Calculated properties

compound  space group  case  method  remark  result  observed
tetragonal Fe₅Ni₄  I4/mmm, No. 139  -  r2SCAN  -  formation energy from the elements -0.09 eV per atom  -
hexagonal NaRh₃B  P6/mmm, No. 191  -  r2SCAN+SOC  -  volume 13.9 Å^3/atom  -
tetragonal Cu₃NbO₄  I4̄2m, No. 121  -  HSE06 + SOC  -  undoped a-axis Seebeck coefficient at 900 K -692 μV/K; Seebeck coefficient along c at zero doping and T = 900 K -626 μV/K  -
monoclinic Y₈P₄Se₃  C2/m, No. 12  -  r2SCAN  -  n(Y 4d) per atom summed over filled states 2.1; n(P 3p) per atom summed over filled states 4.0; centre of gravity of the occupied P 3p states with respect to the Fermi energy -3.21 eV; n(Se 4p) per atom summed over filled states 4.6; centre of gravity of the occupied Se 4p states with respect to the Fermi energy -4.91 eV  -
monoclinic Mg₂Si₅N₈  Cc, No. 9  holes in the valence band  HSE06 + SOC  -  maximum power factor per unit relaxation time (PF/τ) at 300 K 12 ×10¹⁰ W/(m K² s); maximum power factor per unit relaxation time (PF/τ) at 600 K 20 ×10¹⁰ W/(m K² s); maximum power factor per unit relaxation time (PF/τ) at 900 K 21 ×10¹⁰ W/(m K² s)  -
monoclinic V₃O₄F₂  P2₁, No. 4  -  r2SCAN+U  -  effective DOS Nv (T = 300 K) 5.2e+20 per cm³; splitting between the top valence band and the next same-spin band 0.14 eV; ΔE to VB top of opposite spin 2.18 eV  -
orthorhombic TiNbPt₃Al₃  Pmm2, No. 25  -  LDA  -  electronic density of states near the Fermi level (within about 0.2 eV) 0.633 states/eV per atom  -
rhombohedral InBO₃(101̄1)/rhombohedral InGaZnO₄(112̄0)  -  -  r2SCAN+rVV10  -  ideal work of separation 1.10 J m⁻²; shortest interatomic distance across the interface 1.98 angstrom; interfacial dipole energy 0.53 eV  -
hexagonal Cs₃Ru₂Cl₉  P6₃/mmc, No. 194  -  r2SCAN+rVV10  -  theoretical min. direct gap 0.70 eV  -
Na2SiTeO6  R3  -  diffusion Monte Carlo on cohesion (with LDA's fixed nodes)  -  DMC cohesive energy 4.456 eV per atom  -
tetragonal Ca₃BN₃  P4/mmm, No. 123  C(N) center, site 2g at 0 0 0.33  HSE06  -  charge-state transition level (0/−1) referenced to the VBM 0.05 eV; charge-state transition level (0/−1) under the CBM 1.28 eV  -
triclinic Al₉CrO₁₂(BO₃)₂  P1, No. 1  -  r2SCAN+U  -  Pugh ratio (K/G) 2.07; longitudinal speed of sound 9.70 km/s; shear wave velocity 5.26 km/s; Debye sound velocity vD 5.87 km/s; Debye temperature 784 K; amorphous limit of the lattice thermal conductivity 2.3 W m⁻¹ K⁻¹  -
rhombohedral W₅Al₂C₃  R3̄m, No. 166  Mo(W) center (site 3 of 3), 1 in 20  HSE06  doubtful: the cells may differ in a second way, such as a distortion that only some of them made, so their differences needn't come from the stated change  electronic density of states near the Fermi level (within about 0.4 eV) 0.448 states/eV per atom  -
orthorhombic Zn₂SnGeN₄  Pmn2₁, No. 31  -  r2SCAN  -  average Zn vibrational frequency ωav 185 cm-1; average Sn vibrational frequency ωav 189 cm-1; average Ge vibrational frequency ωav 276 cm-1; average N vibrational frequency ωav 563 cm-1  -
zinc-blende AlP  F-43m  Ti on Al's site  r2SCAN with HSE06 band edges  -  charge-state transition level (+1/0) referenced to the VBM 1.34 eV; charge-state transition level (+1/0) under the CBM 0.95 eV; charge-state transition level (0/−1) referenced to the VBM 2.21 eV; charge-state transition level (0/−1) under the CBM 0.08 eV  -
NiCo2MnTe6  R3  -  HSE06  -  theoretical band gap 0.00 eV  -
cubic C  Fd3̄m, No. 227  +3.38% shear strain between [001] and [110]  r2SCAN  -  lowest zone-center optical phonon frequency (negative if imaginary) 1277 cm-1; relative permittivity εr (electronic contribution, averaged over directions) 5.800; orientationally averaged refractive index in the long-wavelength limit 2.408  unstrained C (diamond, Fd-3m): electronic permittivity 5.5, refractive index 2.4 (optical)
antiperovskite Ni₃InN  -  -  PBEsol+DMFT  -  long-time d-shell moment in the paramagnet (maximum over sites) 0.028 μB; maximum short-time (τ = 0) d-shell moment 1.016 μB  -
monoclinic Mg₂B₃  C2/m, No. 12  on the lattice of Mg2C3  r2SCAN  doubtful: a control may not isolate what it is meant to, or may not be quite as described  theoretical band gap 0.00 eV  -
orthorhombic Cr₃Cl₅F  Cmmm, No. 65  -  r2SCAN+U+rVV10  -  electron effective mass 4.70 m₀  -
tetragonal Sc₄CAs₂  I4/mmm, No. 139  -  PET-OMat-S (machine-learned potential)  without LO-TO splitting  highest-frequency Γ mode without LO–TO splitting 608 cm-1  -
triclinic Sr₂Co₂O₅  P1, No. 1  -  r2SCAN+U  -  electron effective mass at 18° from [110] 0.96 m₀; electron effective mass at 17° from [11̄0] 1.1 m₀; effective electron mass at 2° to the ab-plane normal 18 m₀  -
monoclinic IrZn₄C₃  Pc, No. 7  -  r2SCAN  -  volume 12.5 Å^3/atom  -
rhombohedral Na₄BaSb₂  R3̄m, No. 166  -  PBEsol  -  lowest zone-center optical phonon frequency (negative if imaginary) 58.61 cm-1  -